DFT results

r2SCAN gives Fe₂Au [I4/mmm] a cell volume V (18 atoms) of 248.4 Å³.
PET-MAD-S 1.6 (machine-learned potential) predicts that Au₆Zn₂Cu [P1̄] (remark: doubtful) has a unit cell volume (9 atoms) of 145.9 Å³ and a volume per atom of 16.21 Å³.
r2SCAN+U predicts that Cu₂CdO₄ [I4₁/a] has a volume of the conventional unit cell of 298.8 Å³ and a number of formula units Z of 4.
r2SCAN predicts that LuSc₂Hf₆ [C2/m] has a unit-cell volume (36 atoms) of 836.6 Å³.
r2SCAN predicts that BaNi₂Ge [P6₃/mmc] has a cell volume (16 atoms) of 328.2 Å³ and a volume per atom of 20.51 Å³.
PBEsol gives SrIr₂In₉ [P6/mmm] a volume of the unit cell (Z = 1) of 287.5 Å³.
OFR2 gives Pd9Pt2Ge2Te4 [Fmm2] a volume of the conventional unit cell (68 atoms) of 1248 Å³ and a volume per atom of 18.36 Å³.
SevenNet-0 (machine-learned potential) predicts that CoPt₃GeSi₃ [Pm] has a volume of the unit cell of 118.4 Å³, a number of formula units Z of 1 and a volume per atom of 14.80 Å³.